compound  symmetry  case  method  remark  result
ordered Mg0.75Hg0.25S  Pmn2_1, No. 31  Al_{Mg}, 2a position with (x, y, z) = (0, 0.17, 0)  r2SCAN with HSE06 band edges  further charges may be stable  emission width at 300 K (hole capture at charge 0) 0.51 eV
La8P3S5  R-3m  -  r2SCAN+rVV10  -  interband ε2 (3 eV) 4.9; interband ε2 (5 eV) 6.1